hexagonal Na₃P in #194 by HSE06+SOC -> ratio of a-axis electrical conductivity to relaxation time at 600 K without doping 0.00022 ×10¹⁸ per Ω m s, ratio of a-axis electrical conductivity to relaxation time at 900 K without doping 0.013 ×10¹⁸ per Ω m s, intrinsic electrical conductivity in the c direction divided by the relaxation time at 600 K 0.00023 ×10¹⁸ per Ω m s, intrinsic electrical conductivity in the c direction divided by the relaxation time at 900 K 0.014 ×10¹⁸ per Ω m s
Cu₂CdGeTe₃Se in #8 by HSE06+SOC -> intrinsic σ/τ at 300 K 3.6e-05 ×10¹⁸ per Ω m s, intrinsic σ/τ at 600 K 0.018 ×10¹⁸ per Ω m s, intrinsic σ/τ at 900 K 0.19 ×10¹⁸ per Ω m s
Bi2Ge3S6 in C2/m by r2SCAN+SOC (remark: The undoped crystal's own electrons and holes change the coefficient by 10 μV/K or more up to 10¹⁸ per cm³ at 300 K, up to 10¹⁹ at 600 K and up to 10²⁰ at 900 K, and the second set's often at heavier doping and lower temperature too. Those values, of which some even have their sign reversed, hang on the gap, and on giving electrons and holes the same relaxation time. r2SCAN usually makes a gap too narrow. HSE06 gives these bands a gap of 0.38 eV) -> largest principal value of the undoped σ/τ tensor at 300 K 0.061 ×10¹⁸ per Ω m s, largest principal value of the undoped σ/τ tensor at 600 K 0.79 ×10¹⁸ per Ω m s, largest principal value of the undoped σ/τ tensor at 900 K 2.3 ×10¹⁸ per Ω m s, second-largest eigenvalue of the σ/τ tensor at zero doping and 300 K 0.058 ×10¹⁸ per Ω m s, second-largest eigenvalue of the σ/τ tensor at zero doping and 600 K 0.55 ×10¹⁸ per Ω m s, second-largest eigenvalue of the σ/τ tensor at zero doping and 900 K 1.4 ×10¹⁸ per Ω m s
Zr2Pd2InSb in I-42d by r2SCAN+SOC (remark: The undoped crystal's own electrons and holes change the coefficient by 10 μV/K or more up to 10¹⁹ per cm³ at 600 K and up to 10²⁰ at 900 K, and the second set's often at heavier doping and lower temperature too. Those values, of which some even have their sign reversed, hang on the gap, and on giving electrons and holes the same relaxation time. HSE06 gives these bands a gap of 0.63 eV) -> intrinsic σ/τ at 300 K 0.00013 ×10¹⁸ per Ω m s, intrinsic σ/τ at 600 K 0.070 ×10¹⁸ per Ω m s, intrinsic σ/τ at 900 K 0.73 ×10¹⁸ per Ω m s
CdZnTe₂ in #156 by r2SCAN+SOC -> intrinsic σ/τ at 600 K 0.00013 ×10¹⁸ per Ω m s, intrinsic σ/τ at 900 K 0.0066 ×10¹⁸ per Ω m s
ScPSe₄ in #2 by r2SCAN+SOC (remark: The undoped crystal's own electrons and holes change the coefficient by 10 μV/K or more up to 10¹⁸ per cm³ at 900 K, and the second set's often at heavier doping and lower temperature too. Those values hang on the gap, and on giving electrons and holes the same relaxation time. r2SCAN usually makes a gap too narrow. HSE06 gives these bands a gap of 1.72 eV) -> intrinsic σ/τ at 600 K 9.4e-05 ×10¹⁸ per Ω m s, intrinsic σ/τ at 900 K 0.0071 ×10¹⁸ per Ω m s
Al3BC in P63/mmc by HSE06+SOC -> ratio of a-axis electrical conductivity to relaxation time at 600 K without doping 0.00085 ×10¹⁸ per Ω m s, ratio of a-axis electrical conductivity to relaxation time at 900 K without doping 0.039 ×10¹⁸ per Ω m s, intrinsic electrical conductivity in the c direction divided by the relaxation time at 600 K 0.00029 ×10¹⁸ per Ω m s, intrinsic electrical conductivity in the c direction divided by the relaxation time at 900 K 0.013 ×10¹⁸ per Ω m s
BaSc₂S₄ in #62 by r2SCAN+SOC -> intrinsic σ/τ at 900 K 0.00020 ×10¹⁸ per Ω m s